First-principles data

Task: estimate the HSE06 hybrid DFT result for LiMoOsIn [No. 216] (remark: without LO-TO splitting).
Answer: highest-frequency Γ mode without LO–TO splitting 426 1/cm

Q: What does DFT (PBEsol) give for Cu4Rh2NiAl7 [C2/m] (remark: without LO-TO splitting)?
A: The highest-frequency Γ mode without LO–TO splitting is 347 1/cm.

Task: estimate the DFT (PBEsol) result for CsICl6 [No. 166] (remark: without LO-TO splitting).
Answer: highest-frequency Γ mode without LO–TO splitting 279 1/cm

Task: estimate the PET-OMat-S (machine-learned potential) result for Hf4CuZn [P4/mcc] (remark: without LO-TO splitting).
Answer: highest-frequency Γ mode without LO–TO splitting 284 1/cm

Q: What does r2SCAN+U give for V2O3F [Cmcm] (remark: without LO-TO splitting)?
A: The highest-frequency Γ mode without LO–TO splitting is 821 1/cm.

Task: estimate the r2SCAN+U result for CaFeTeO6 [No. 149] (remark: without LO-TO splitting).
Answer: highest-frequency Γ mode without LO–TO splitting 695 1/cm

Q: What does DFT (PBEsol) give for CuNbO3 [C2/m] (-1% biaxial strain in the (001) plane) (remark: without LO-TO splitting)?
A: The highest-frequency Γ mode without LO–TO splitting is 873 1/cm.

Task: estimate the HSE06 hybrid DFT result for BaZnOS [No. 186] (remark: without LO-TO splitting).
Answer: highest-frequency Γ mode without LO–TO splitting 605 1/cm

Task: estimate the PET-OMat-S (machine-learned potential) result for InGa2B3As6 [No. 156] (remark: without LO-TO splitting).
Answer: highest-frequency Γ mode without LO–TO splitting 630 1/cm

Task: estimate the PET-MAD-S 1.6 (machine-learned potential) result for YPt2Sn [Fm-3m] (remark: without LO-TO splitting).
Answer: highest-frequency Γ mode without LO–TO splitting 170 1/cm

Task: estimate the SevenNet-l3i5 (machine-learned potential) result for CaSc2Pd3 [No. 123] (in the CaSc2Ni3 lattice) (remark: without LO-TO splitting).
Answer: highest-frequency Γ mode without LO–TO splitting 268 1/cm

Task: estimate the MACE-MPA-0 (machine-learned potential) result for CsFeF6 [No. 166] (in the CsOsF6 lattice) (remark: without LO-TO splitting).
Answer: highest-frequency Γ mode without LO–TO splitting 515 1/cm

Q: What does PET-OMat-S (machine-learned potential) give for Fe2Co2Al7 [C2/m] (remark: without LO-TO splitting)?
A: The highest-frequency Γ mode without LO–TO splitting is 474 1/cm.

Task: estimate the r2SCAN meta-GGA result for Ca2LaPt2PdGe3 [No. 38] (remark: without LO-TO splitting).
Answer: highest-frequency Γ mode without LO–TO splitting 237 1/cm

Q: What does SevenNet-l3i5 (machine-learned potential) give for BaCrNiAs2 [No. 119] (pressure: 16 GPa) (remark: doubtful: it relaxed to a cell whose proportions differ from the given one's by over 8%; without LO-TO splitting)?
A: The highest-frequency Γ mode without LO–TO splitting is 274 1/cm.

Task: estimate the MACE-MPA-0+D3(BJ) (machine-learned potential) result for Bi4SSe3Te2 [No. 160] (remark: without LO-TO splitting).
Answer: highest-frequency Γ mode without LO–TO splitting 230 1/cm

Task: estimate the r2SCAN+rVV10 result for CuPS4 [No. 15] (remark: without LO-TO splitting).
Answer: highest-frequency Γ mode without LO–TO splitting 611 1/cm

Task: estimate the PET-OMAD-S (machine-learned potential) result for Ge2CuS3 [No. 164] (remark: without LO-TO splitting).
Answer: highest-frequency Γ mode without LO–TO splitting 285 1/cm

Task: estimate the r2SCAN meta-GGA result for Bi2(SO4)3 [No. 15] (remark: without LO-TO splitting).
Answer: highest-frequency Γ mode without LO–TO splitting 1201 1/cm

Q: What does DFT (PBEsol) give for Mg2Ga3AlO8 [No. 160] (remark: without LO-TO splitting)?
A: The highest-frequency Γ mode without LO–TO splitting is 712 1/cm.

Task: estimate the DFT (PBEsol) result for FeGa2S4 [No. 111] (in the FeGa2Se4 lattice) (remark: without LO-TO splitting).
Answer: highest-frequency Γ mode without LO–TO splitting 300 1/cm

Q: What does r2SCAN+rVV10 give for KHC4O4F2 [Pbcm] (remark: has imaginary modes; without LO-TO splitting)?
A: The highest-frequency Γ mode without LO–TO splitting is 1758 1/cm.

Q: What does HSE06 hybrid DFT give for CrB-type YSi ([100] axis strained uniaxially by +1.6%) (remark: without LO-TO splitting)?
A: The highest-frequency Γ mode without LO–TO splitting is 350 1/cm.

Task: estimate the WC result for RhSn2 [I4/mcm] (remark: without LO-TO splitting).
Answer: highest-frequency Γ mode without LO–TO splitting 225 1/cm